DFT results

Formula; Space group; System; Method; Remark; Result; expt.
La₄BiTe₂S; P2/m; -; r2SCAN+rVV10; -; "average net Bader charge per La atom 1.52 e; average net Bader charge per Bi atom -1.63 e; average net Bader charge per Te atom -1.41 e; average net Bader charge per S atom -1.62 e"; -
Hf₄PdGa₃; Pmm2; -; r²SCAN; -; "hyperbolic spectral bandwidth Δ(ħω) 0.00 eV; avg. Im ε_inter for λ from 800 to 2500 nm 42"; -
C₁₂H₇F₄I₂NO; P1̄; -; r2SCAN+rVV10; -; "shortest C–H distance 1.08 Å; shortest O–N distance 1.31 Å; shortest C–F distance 1.33 Å; NN C–C separation 1.38 Å; shortest C–I distance 2.10 Å"; -
Al₂Si₂O₇; P2₁/c; -; PBEsol+D3(BJ); doubtful: it includes the strain energy of another functional's geometry; ΔH_f -2.89 eV atom⁻¹; Al2Si2O7 (metakaolinite): formation enthalpy = -3341 kJ/mol (298 K)
B3 MgSe; -; -; an optimally tuned hybrid (PBE-based, with a spin-orbit correction); -; calculated energy difference ΔE_g between the smallest direct and fundamental band gaps using the optimally tuned (OT) hybrid 0.00 eV; -
claudetite (As₂O₃); -; -; HSE; -; "ε_∞ 3.67; RI 1.92; optical birefringence 0.117; sub-bandgap reflectance 0.099; electronic polarisability 8.61 Å³ per formula unit"; refractive index = 1.92 (claudetite, at 589 nm, anisotropic crystal), size of the birefringence = 0.14 (claudetite, greatest minus least index)
Ca₂TiO₄; Pnma; interstitial H, growth conditions most conducive to defect formation; r2SCAN with HSE06 band edges; -; "E_f(q = +1, E_F = E_VBM) -1.92 eV; E_f(q = 0, E_F = E_VBM) 2.81 eV; E_f(q = -1, E_F = E_VBM) 5.75 eV"; -
monoclinic Bi₂Te₂O₅(TeO₃)₂; -; -; r2SCANh; -; "calculated minimum direct band gap 4.14 eV; calculated band gap with SOC 3.75 eV; crystal density 6.94 g/cm³; signed distance to the hull of all other phases (positive above) -14 meV atom⁻¹"; Bi2Te2O5(TeO3)2 (chekhovichite, P21): density = 7.005 g/cm³ (from X-ray cell)
CuFeO(PO4); Pnma; -; r2SCAN+U; -; valence-band separation E_v1 − E_v2 within the VBM spin channel 0.03 eV; -
Rh₃In₂Se₂; R3̄m; -; r²SCAN; -; bulk modulus B 106 GPa; -
AgCu₅; R32; -; GGA-PBEsol; -; "frequency of the lowest Γ-point optical mode (negative values denote imaginary frequencies) 92.18 cm^-1; ab-plane electron-phonon resistivity at 300 K 2.715 μΩ·cm; ρ_ph(300 K) along c 3.005 μΩ·cm; λ_e-ph 0.173; electron mean free path at 300 K 29.33 nm"; -
V₂NiGa; P4/mmm; -; r²SCAN; The state that began with all its spins parallel has lost its moments, and lies 42 meV per spin above this order in r2SCAN, which is far less than parallel spins do in the model. So its spins don't follow the model, and none of these values can be relied on; "mean-field ordering temperature 581 K; Curie-Weiss temperature θ_CW -574 K; spin wave (SW) bandwidth W_SW 252 meV"; -
Ca₂MoSeO₈; I4̄; 1/1 SL; HSE; doubtful; direction-averaged hole mass m_h (harmonic mean) 3.973 m_e; -
In₃VO₆; R3; temperature: 300; r2SCAN+U; without scattering by spins; "phonon thermal conductivity κ_ph in the direction where it is highest, from the Boltzmann equation with r2SCAN+U at 300 K 6.95 W/m·K; κ_l,avg (300 K, isotopically pure, BTE, r²SCAN+U) 6.62 W/m·K; lattice thermal conductivity along the a axis at 300 K from the Boltzmann transport equation with r2SCAN+U 6.46 W/m·K; κ_lat,b (300 K, BTE, r²SCAN+U) 6.46 W/m·K; c-axis lattice thermal conductivity at 300 K from the Boltzmann transport equation with r2SCAN+U 6.95 W/m·K"; -
Cr8B; P-4m2; -; r²SCAN; -; magnetic moment per atom 0.00 μB/atom; -
δ-TiN; -; -; GGA-PBEsol; -; "crystal density 5.53 g/cm³; signed distance to the hull of all other phases (positive above) -76 meV atom⁻¹; N(E_F) 0.40 per eV per atom"; density = 5.4 g/cm³ (face-centred cubic, 298 K)
YNi₁₀Si₂; P4/nmm; -; r²SCAN; -; average volume per atom 11.7 Å^3/atom; -
Y4CoIr; C2/c; -; r²SCAN; -; "free-carrier plasma frequency 1.87 eV; root-mean-square Fermi velocity 2.49 ×10⁵ m/s; ρλ 38.6 ×10⁻¹⁶ Ω m²; smallest principal plasma frequency 1.47 eV; ω_p,max 2.18 eV; best-axis ρλ 30.0 ×10⁻¹⁶ Ω m²"; -
ZrSe₃; P2₁/m; -; r2SCAN+rVV10; -; "exfoliation energy 20.3 meV/Å^2; energy cost per atom of exfoliating a layer 52 meV atom⁻¹; monolayer ionization energy 5.65 eV; single-layer electron affinity 4.79 eV"; -
BaSrZr2O6; I-42m; -; PBE0@PBE; -; calculated band gap 6.15 eV; -
La2MnGa6; Fm-3m; -; r²SCAN; -; "rigidity modulus 44.7 GPa; Young's modulus (Y) 111 GPa; lateral contraction ratio ν 0.24; crystal density 6.78 g/cm³; bulk modulus under hydrostatic loading 70.1 GPa; universal anisotropy 0.21"; -
Bi₂SiTe₅; C2/m; -; r2SCAN+rVV10; -; "crystal density 6.71 g/cm³; signed distance to the hull of all other phases (positive above) 62 meV atom⁻¹; cohesive energy (E_coh) 2.96 eV atom⁻¹; N(E_F) 0.49 per eV per atom"; -
P6₃/mmc MnTe (0001)/F4̄3m InAs (111)A; -; -; r2SCAN+rVV10 with HSE06 band edges; -; "ΔE_v (film relative to the substrate) 0.82 eV; ΔE_c (film relative to the substrate) 1.59 eV"; -
CaH₄C₄O₆; C222₁; T/K = 300; r²SCAN; -; volumetric heat capacity at constant volume 2.12 MJ/(m³ K); -
Pt2B; P63/mmc; -; r²SCAN; -; average volume per atom 12.8 Å^3/atom; -
Hf2Fe2CoRhAl2; P-4m2; -; r²SCAN; -; "Pugh ratio (K/G) 1.55; compressional wave velocity 5.95 km/s; shear-wave speed c_s 3.50 km/s; average sound velocity 3.88 km/s; Debye temperature (Θ_D) 482 K; κ_L,min 1.3 W/m·K"; -
Sc₂Mg₃Al₃; P6̄m2; -; r²SCAN; -; "unscreened plasma energy of the conduction electrons 4.03 eV; minimum unscreened plasma energy over polarizations 3.96 eV; energy of the lowest-lying plasmon 13.57 eV; −ε′/ε″ (633 nm) 0.27; solar energy absorption of an opaque layer 38 %; T_lum (film thickness 10 nm) 21 %"; -
In₄NAs₃; Amm2; (001)-plane biaxial strain: -0.75%; LDA; -; density of states within about 0.2 eV of the Fermi energy 0.170 states/eV per atom; -
YSi2; P6/mmm; +3.6% uniaxial strain along [1-100], other dimensions held; LDA; -; frequency of the lowest Γ-point optical mode (negative values denote imaginary frequencies) 144.7 cm^-1; -
Bi₂RuTiO₆; C2/m; at p = 4 GPa; GGA-PBEsol; -; density of states within about 0.2 eV of the Fermi energy 0.374 states/eV per atom; -
Ra3Y2O5Cl2; I4/mmm; -; r²SCAN; -; "density of states effective mass for electrons 0.58 m_e; effective density of states at the conduction band edge at 300 K 1.1e+19 cm⁻³; energy offset of the second conduction band from the first 0.08 eV; m_h* 2.7 m_e; m_h* (DOS) 6.7 m_e; effective valence band density of states (300 K) 4.4e+20 cm⁻³"; -
La₃Ni₂RhSn₃; P6̄2m; -; r²SCAN; -; "L* 77; CIELAB a* (+ red, − green) 2; CIE 1976 b* coordinate -1; chroma in the CIE L*a*b* colour space 2"; -